DFT results

We ran SevenNet-l3i5 (machine-learned potential) on Sn₉Si₇ in P3m1 (remark: without LO-TO splitting) and found that its highest-frequency Γ mode without LO–TO splitting is 395 1/cm.
We ran PET-MAD-S 1.6 (machine-learned potential) on Be₃Sn₃Se₄Te₂ in P3m1 (remark: without LO-TO splitting) and found that its highest-frequency Γ mode without LO–TO splitting is 496 1/cm.
We ran r²SCAN on Bi₂LaLi₃ in P3̄m1 (remark: without LO-TO splitting) and found that its highest-frequency Γ mode without LO–TO splitting is 348 1/cm.
We ran GGA-PBEsol on ScGaGe₂O₇ in C2 (remark: without LO-TO splitting) and found that its highest-frequency Γ mode without LO–TO splitting is 932 1/cm.
When dihafnium silicide (Hf₂Si) in I4/mcm (-2% [110] uniaxial strain) is calculated with PET-MAD-S 1.6 (machine-learned potential) (remark: without LO-TO splitting), the highest-frequency Γ mode without LO–TO splitting is 331 1/cm.
When orthorhombic YFO in Pnma is calculated with PBE+U (remark: without LO-TO splitting), the highest-frequency Γ mode without LO–TO splitting is 598 1/cm.
When Ni₂PbBr₆ in P3̄1m is calculated with rVV10 (remark: without LO-TO splitting), the highest-frequency Γ mode without LO–TO splitting is 179 1/cm.
We ran DFT-LDA on ZnCd₂CaTe₄ in R3m (remark: without LO-TO splitting) and found that its highest-frequency Γ mode without LO–TO splitting is 234 1/cm.
When Ti2TaSi3 in P2/m is calculated with GGA-PBEsol (remark: without LO-TO splitting), the highest-frequency Γ mode without LO–TO splitting is 362 1/cm.
When PdGeO₄ in C2/m is calculated with r²SCAN+rVV10 (remark: without LO-TO splitting), the highest-frequency Γ mode without LO–TO splitting is 635 1/cm.
When Sn₂Au₂Ba in I4/mmm is calculated with MACE-MPA-0 (machine-learned potential) (remark: without LO-TO splitting), the highest-frequency Γ mode without LO–TO splitting is 116 1/cm.
When Lu₂S₂Te in Immm is calculated with GGA-PBEsol (remark: without LO-TO splitting), the highest-frequency Γ mode without LO–TO splitting is 318 1/cm.
When stannite copper manganese tin selenide in I4̄2m is calculated with GGA-PBEsol (remark: without LO-TO splitting), the highest-frequency Γ mode without LO–TO splitting is 237 1/cm.
We ran GGA-PBEsol on Sc4PdAg in Cmmm (remark: without LO-TO splitting) and found that its highest-frequency Γ mode without LO–TO splitting is 219 1/cm.
When Ag₃SeF in R3 (at the lattice parameters of Ag₃SF) is calculated with r²SCAN (remark: without LO-TO splitting), the highest-frequency Γ mode without LO–TO splitting is 299 1/cm.
We ran r²SCAN on Li₅NBr₂ in Immm (remark: without LO-TO splitting) and found that its highest-frequency Γ mode without LO–TO splitting is 655 1/cm.